| Compound | Symmetry | Functional | Remark | Net magnetic moment [μB/atom] |
|---|---|---|---|---|
| Ba₅Nb₅O₁₄ | P2/m, No. 10 | DFT (r2SCAN) | the magnetic order is undecided | 0.02 |
| Li₃Zn₅Al₃ | P3m1, No. 156 | DFT (r2SCAN) | - | 0.00 |
| HfZr₃Co₈ | R3m, No. 160 | DFT (r2SCAN) | - | 0.68 |
| SrCaO₂ | P4/mmm, No. 123 | DFT (r2SCAN) | - | 0.00 |